Computed values

In₃GaSbAs₃ (#160) was studied in HSE06, where its calculated smallest direct gap equals 0.297 eV and its hole mass (harmonic mean over directions) equals 0.060 m_e. Within PET-OMAD-S+D3(BJ) (machine-learned potential), In₃Ga₃SeTe₅ (#8) is found to have a volume of 28.9 Å³ per atom. Within r²SCAN+U, MgCo₂SbO₆ (#146) is found to have a shear modulus of 85.0 GPa, a Young's modulus of 220 GPa, a Poisson ratio of 0.29, a density of 5.79 g/cm³, a hydrostatic bulk modulus of 175 GPa and a universal anisotropy index of 0.23. An isolated sheet of Ge₆SnSe₈ (#148) (layer count 1) was studied in HSE06, where its calculated band gap equals 1.37 eV. In₂GaAlO₆ (#8) was studied in r2SCAN, where its volume equals 12.1 Å³ per atom. EuBiO₂F (#11) was studied in r2SCAN, where its volume equals 18.5 Å³ per atom. C₃H₉ClN₂O₂ (#4) was studied in HSE06, where its calculated least direct gap equals 6.68 eV and its calculated band gap with spin-orbit coupling equals 6.63 eV. MgPuS₂ (#164) was studied in HSE06, where its calculated band gap equals 0.00 eV. Within r2SCAN, Sc6SiP2S3 (C2/m) is found to have a field gradient Vzz (Si) of 0.49 ×10²¹ V/m², a field gradient's asymmetry (Si) of 0.82, a field gradient Vzz (P) of 0.19 ×10²¹ V/m² and a field gradient's asymmetry (P) of 0.02. A fluorine self-interstitial in LiSbF₆ (#148) was studied in r²SCAN with HSE06 band edges, where its zero phonon line (electron capture at charge 0) equals 4.19 eV, its relaxation energy (electron capture at charge 0) equals 2.46 eV, its mean phonon energy (electron capture at charge 0) equals 58 meV, its classical barrier to nonradiative capture (electron capture at charge 0) equals 0.31 eV, its emission peak if radiative (electron capture at charge 0) equals 1.73 eV and its emission width at 300 K (electron capture at charge 0) equals 0.99 eV. Silver in an interstitial position in a-Ga₄₀O₆₀ was studied in HSE06 (remark: this method failed its lab check; a learned potential made the glass), where its standard deviation over sites of the transition level above valence band (+2/+1) equals 0.35 eV. KHoS₂ (#166) was studied in HSE06 (remark: 4f levels left out), where its calculated least direct gap equals 4.02 eV. CrPd₄Ag (#47) was studied in r2SCAN, where its bulk modulus equals 155 GPa. The (010) facet of CuBiO₂ (#12) (7.2 Å thick film) was studied in r²SCAN+D3(BJ), where its surface electron affinity equals 2.95 eV. Mn₂Fe₃Ti(PO₄)₆ (#1) was studied in r²SCAN+U shifted to the HSE06 gap, where its refractive index at 589 nm (at 58° from c) equals 1.81, its refractive index at 589 nm (at 14° from a) equals 2.24 and its refractive index at 589 nm (at 35° from c) equals 2.27. Nd₃AgSiS₇ (#173) (at a temperature of 600 K) was studied in r2SCAN, where its lattice thermal conductivity within one 100 nm grain (a) equals 0.77 W/(m K), its lattice thermal conductivity within one 100 nm grain (b) equals 0.77 W/(m K) and its lattice thermal conductivity within one 100 nm grain (c) equals 1.6 W/(m K). LaAgCdAs₂ (#156) was studied in r2SCAN, where its field gradient Vzz (Cd) equals -1.91 ×10²¹ V/m² and its field gradient's asymmetry (Cd) equals 0.00. Within r²SCAN shifted to the HSE06 gap, K₄As₂O₅ (#8) is found to have an onset of direct absorption at 1 per μm of 4.78 eV, a calculated onset above band gap of 0.12 eV, an onset of direct absorption at 10 per μm of 4.88 eV, a direct absorption at 589 nm of 0.00 per μm and an efficiency of an ideal solar cell 0.5 μm thick by direct absorption of 0.0 %. Within MS-B86bl, eta-carbide-type Ti₃Cu₃O (remark: doubtful: the average over energy may be far from the value at the Fermi level itself, and can even change the other way) is found to have a density of states within about 0.4 eV of the Fermi level of 0.865 states/eV per atom. BiNi2BP2O10 (P21/m) was studied in r²SCAN+U, where its magnetic moment equals 0.00 μB per atom. VCo₂Ir (#123) was studied in r2SCAN, where its density equals 12.5 g/cm³. Within r²SCAN+rVV10 with HSE06 band edges, silver-site holmium in Ag₃NbS₄ (#215) (remark: 4f levels left out) is found to have a transition level above valence band (+1/0) of 1.09 eV and a transition level below conduction band (+1/0) of 1.47 eV. CaMn5Cl12 (C2/m) was studied in r²SCAN+U+rVV10, where its Curie temperature equals 13 K, its mean field temperature equals 21 K, its Curie Weiss temperature equals 17 K and its magnon bandwidth equals 3.4 meV. Within PBEsol, SnSbSe₂ (#11) is found to have a formation energy of -0.26 eV per atom. ZrFe4Pd (F-43m) was studied in r2SCAN, where its electrons per atom (filled shells, Zr 4d) equals 3.2, its band centre from the Fermi level (filled shells, Zr 4d) equals -2.40 eV, its electrons per atom (filled shells, Fe 3d) equals 6.7, its band centre from the Fermi level (filled shells, Fe 3d) equals -2.49 eV, its electrons per atom (filled shells, Pd 4d) equals 9.2 and its band centre from the Fermi level (filled shells, Pd 4d) equals -3.31 eV. Within r2SCAN, Ca₂Pt₈P (#38) is found to have a density of 14.02 g/cm³, an energy above competing phases of -28 meV/atom, a cohesive energy of 5.61 eV/atom and a states at Fermi level of 0.39 per eV per atom. Si on Hf's site next to Ta on Hf's site in HfO2 (Pca21) was studied in PBE0, where its binding energy (positive if they attract) (Si_Hf(+1) + Ta_Hf(+1) → Si_Hf–Ta_Hf(+2)) equals 0.20 eV, its binding energy (positive if they attract) (Si_Hf(0) + Ta_Hf(+1) → Si_Hf–Ta_Hf(+1)) equals 0.35 eV, its binding energy (positive if they attract) (Si_Hf(-1) + Ta_Hf(0) → Si_Hf–Ta_Hf(-1)) equals 0.32 eV and its binding energy (positive if they attract) (Si_Hf(-2) + Ta_Hf(0) → Si_Hf–Ta_Hf(-2)) equals 0.24 eV. Within r2SCAN, SrPt3In3 (P63/m) is found to have a states at the Fermi level per eV per atom of its element (Sr 4d) of 0.15, a states at the Fermi level per eV per atom of its element (Pt 5d) of 0.15, a states at the Fermi level per eV per atom of its element (In 5s) of 0.067 and a states at the Fermi level per eV per atom of its element (In 5p) of 0.26. U₃Pt₃Sb₄ (#220) was studied in r2SCAN, where its site moments (Pt) equals 0.00 μB. Within r2SCAN, Pd₂AuAgSn (#156) (in the Pd₂AuInSn lattice) is found to have a mean distance to the nearest neighbour of 2.716 Å and a mean distance from the Ag site to its 8 nearest neighbours of 2.892 Å. Within r2SCAN, HfTiNiSi₃ (#38) is found to have a formation energy of -0.49 eV per atom. Within DD-r²SCANH with spin-orbit coupling, ZnAl₂Se₄ (#8) is found to have an excess of the least direct gap over the band gap by DD-r2SCANH of 0.16 eV.